r²SCAN with HSE06 band edges gives Li vacancy in LiGeBO4 (I-4) (in the growth that favours it most) (remark: further charges may be stable) a defect formation energy at the valence band maximum (q = +1) of 2.48 eV, a defect formation energy at the valence band maximum (q = 0) of 2.27 eV and a defect formation energy at the valence band maximum (q = -1) of 4.17 eV.
r²SCAN with HSE06 band edges gives interstitial O in Cu2WO4 (P-1) (in the growth that favours it most) (remark: further charges may be stable) a defect formation energy at the valence band maximum (q = -1) of 2.04 eV and a defect formation energy at the valence band maximum (q = -2) of 3.54 eV.
r²SCAN with HSE06 band edges gives a hydrogen interstitial in Sc₃Se₆Y (P2₁/m, #11) (under the most favorable growth conditions for the defect) a defect formation energy at the valence band maximum (q = +1) of 0.58 eV, a defect formation energy at the valence band maximum (q = 0) of 1.72 eV and a defect formation energy at the valence band maximum (q = -1) of 2.92 eV.
r²SCAN with HSE06 band edges gives a sulfur interstitial in Ag₄P₂S₇ (C2/c, #15) (under the most favorable growth conditions for the defect) a defect formation energy at the valence band maximum (q = +2) of 1.37 eV, a defect formation energy at the valence band maximum (q = +1) of 0.51 eV, a defect formation energy at the valence band maximum (q = 0) of 1.02 eV, a defect formation energy at the valence band maximum (q = -1) of 3.21 eV and a defect formation energy at the valence band maximum (q = -2) of 4.98 eV.
r²SCAN+rVV10 with HSE06 band edges predicts that a silver-site vacancy in Ag₂SeSnTe₂ (Cmc2₁, #36) (under the most favorable growth conditions for the defect) has a defect formation energy at the valence band maximum (q = 0) of 0.49 eV and a defect formation energy at the valence band maximum (q = -1) of 0.57 eV.
r²SCAN+rVV10 with HSE06 band edges predicts that a zirconium dopant on a terbium site in Rb₂ScTbTe₄ (P2/m, #10) (under the most favorable growth conditions for the defect) has a defect formation energy at the valence band maximum (q = +1) of -0.95 eV, a defect formation energy at the valence band maximum (q = 0) of 0.22 eV, a defect formation energy at the valence band maximum (q = -1) of 1.86 eV and a defect formation energy at the valence band maximum (q = -2) of 3.81 eV.
r²SCAN+rVV10 with HSE06 band edges gives an erbium dopant on a germanium site in α-germanium telluride (R3m, #160) (under the most favorable growth conditions for the defect) (remark: further charges may be stable) a defect formation energy at the valence band maximum (q = +1) of 0.72 eV and a defect formation energy at the valence band maximum (q = 0) of 1.44 eV.
r²SCAN+rVV10 with HSE06 band edges predicts that Pt vacancy in PtS2 (R-3m) (in the growth that favours it most) has a defect formation energy at the valence band maximum (q = +2) of 2.16 eV, a defect formation energy at the valence band maximum (q = +1) of 2.34 eV, a defect formation energy at the valence band maximum (q = 0) of 2.86 eV, a defect formation energy at the valence band maximum (q = -1) of 4.10 eV, a defect formation energy at the valence band maximum (q = -2) of 5.66 eV and a defect formation energy at the valence band maximum (q = -3) of 7.59 eV.
r²SCAN with HSE06 band edges predicts that a neodymium dopant on a bismuth site in Bi₂CuO₆Sb (P2₁/c, #14) (under the most favorable growth conditions for the defect) (remark: further charges may be stable) has a defect formation energy at the valence band maximum (q = 0) of -0.01 eV.
r²SCAN+rVV10 with HSE06 band edges gives interstitial Cs in CsCdBr3 (P63/mmc) (in the growth that favours it most) (remark: further charges may be stable) a defect formation energy at the valence band maximum (q = +1) of -0.30 eV and a defect formation energy at the valence band maximum (q = 0) of 2.62 eV.
r²SCAN with HSE06 band edges gives Cl on O's site in NaSn2(PO4)3 (R-3c) (site 36f at 0.02 0.19 0.91, in the growth that favours it most) a defect formation energy at the valence band maximum (q = 0) of 3.03 eV and a defect formation energy at the valence band maximum (q = -1) of 6.81 eV.
r²SCAN+rVV10 with HSE06 band edges gives a magnesium dopant on an yttrium site in RbS₂Y (R3̄m, #166) (under the most favorable growth conditions for the defect) a defect formation energy at the valence band maximum (q = +1) of 1.03 eV, a defect formation energy at the valence band maximum (q = 0) of 1.38 eV and a defect formation energy at the valence band maximum (q = -1) of 2.05 eV.
r²SCAN with HSE06 band edges predicts that a sulfur-site vacancy in olivine-type GeMg₂S₄ (Wyckoff 8d, x = 0.17, y = 0.52, z = 0.25, optimal growth conditions for forming this defect) (remark: further charges may be stable) has a defect formation energy at the valence band maximum (q = +2) of -0.80 eV, a defect formation energy at the valence band maximum (q = +1) of 0.28 eV and a defect formation energy at the valence band maximum (q = 0) of 1.49 eV.
r²SCAN+rVV10 with HSE06 band edges predicts that Cs on Rb's site in Cs2RbInP2 (Ibam) (in the growth that favours it most) has a defect formation energy at the valence band maximum (q = +2) of 0.96 eV, a defect formation energy at the valence band maximum (q = +1) of -0.03 eV and a defect formation energy at the valence band maximum (q = 0) of 0.05 eV.